Calculations on La2In3 (space group P4/mbm) with DFT-r2SCAN yield an interband contribution to ε2 at 3 eV of 11 and an interband contribution to ε2 at 5 eV of 8.0.
With DFT-r2SCAN, we obtain for ScPd₂ZnAl₂ (space group P3̄m1, trigonal) an interband contribution to ε2 at 3 eV of 10 and an interband contribution to ε2 at 5 eV of 7.3.
Calculations on Y8NiSn2 (space group C2/m) with DFT-r2SCAN yield an interband contribution to ε2 at 0.5 eV of 54, an interband contribution to ε2 at 0.75 eV of 43, an interband contribution to ε2 at 1 eV of 34, an interband contribution to ε2 at 1.25 eV of 26, an interband contribution to ε2 at 1.5 eV of 21 and an interband contribution to ε2 at 2 eV of 15.
With DFT-r2SCAN, we obtain for LaRuP₂ (space group P2₁/m, monoclinic) an interband contribution to ε2 at 0.5 eV of 27, an interband contribution to ε2 at 0.75 eV of 19, an interband contribution to ε2 at 1 eV of 14, an interband contribution to ε2 at 1.25 eV of 18, an interband contribution to ε2 at 1.5 eV of 19 and an interband contribution to ε2 at 2 eV of 17.
Calculations on SrCuSi (space group P-6m2) with DFT-r2SCAN yield an interband contribution to ε2 at 3 eV of 3.8 and an interband contribution to ε2 at 5 eV of 5.8.
Calculations on BaCa2LaTe4 (space group P2/m) with r2SCAN+rVV10 yield an interband contribution to ε2 at 0.5 eV of 0.28, an interband contribution to ε2 at 0.75 eV of 1.7, an interband contribution to ε2 at 1 eV of 1.1, an interband contribution to ε2 at 1.25 eV of 1.7, an interband contribution to ε2 at 1.5 eV of 0.78 and an interband contribution to ε2 at 2 eV of 0.48.
Calculations on Sr₃Ag₁₁ (space group Immm, orthorhombic) with DFT-r2SCAN yield an interband contribution to ε2 at 0.5 eV of 62, an interband contribution to ε2 at 0.75 eV of 50, an interband contribution to ε2 at 1 eV of 37, an interband contribution to ε2 at 1.25 eV of 24, an interband contribution to ε2 at 1.5 eV of 19 and an interband contribution to ε2 at 2 eV of 8.2.
Calculations on CaPd₂Al₂ (space group P4/nmm, tetragonal) with DFT-r2SCAN yield an interband contribution to ε2 at 0.5 eV of 122, an interband contribution to ε2 at 0.75 eV of 67, an interband contribution to ε2 at 1 eV of 39, an interband contribution to ε2 at 1.25 eV of 20, an interband contribution to ε2 at 1.5 eV of 15 and an interband contribution to ε2 at 2 eV of 7.9.
With DFT-r2SCAN, we obtain for Ta₄Nb₅Rh (space group P4/mmm, tetragonal) an interband contribution to ε2 at 0.5 eV of 114, an interband contribution to ε2 at 0.75 eV of 60, an interband contribution to ε2 at 1 eV of 45, an interband contribution to ε2 at 1.25 eV of 36, an interband contribution to ε2 at 1.5 eV of 27 and an interband contribution to ε2 at 2 eV of 18.
Calculations on Sr₄CrNb₃O₁₂ (space group Im3̄m, cubic) with r2SCAN+U yield an interband contribution to ε2 at 0.5 eV of 0.78, an interband contribution to ε2 at 0.75 eV of 13, an interband contribution to ε2 at 1 eV of 6.7, an interband contribution to ε2 at 1.25 eV of 2.3, an interband contribution to ε2 at 1.5 eV of 1.0 and an interband contribution to ε2 at 2 eV of 0.19.
With DFT-r2SCAN, we obtain for Y₃Pd₂ (space group R3̄, rhombohedral) an interband contribution to ε2 at 3 eV of 6.9 and an interband contribution to ε2 at 5 eV of 6.2.
Calculations on Y₂Ni₅C₃ (space group P4/mbm, tetragonal) with DFT-r2SCAN yield an interband contribution to ε2 at 3 eV of 9.9 and an interband contribution to ε2 at 5 eV of 7.4.
Calculations on TbNiIn (space group P-62m) with DFT-r2SCAN yield an interband contribution to ε2 at 3 eV of 15 and an interband contribution to ε2 at 5 eV of 5.9.
Calculations on Ca₂AlGe₂ (space group C2/m, monoclinic) with DFT-r2SCAN yield an interband contribution to ε2 at 3 eV of 20 and an interband contribution to ε2 at 5 eV of 6.6.
With r2SCAN+rVV10, we obtain for CsHgCl₂ (space group I4/mmm, tetragonal) an interband contribution to ε2 at 0.5 eV of 3.1, an interband contribution to ε2 at 0.75 eV of 2.1, an interband contribution to ε2 at 1 eV of 1.8, an interband contribution to ε2 at 1.25 eV of 1.7, an interband contribution to ε2 at 1.5 eV of 1.7 and an interband contribution to ε2 at 2 eV of 2.4.
With DFT-r2SCAN, we obtain for IrIn₆Ge₂ (space group P6̄2m, hexagonal) an interband contribution to ε2 at 0.5 eV of 77, an interband contribution to ε2 at 0.75 eV of 65, an interband contribution to ε2 at 1 eV of 50, an interband contribution to ε2 at 1.25 eV of 54, an interband contribution to ε2 at 1.5 eV of 50 and an interband contribution to ε2 at 2 eV of 37.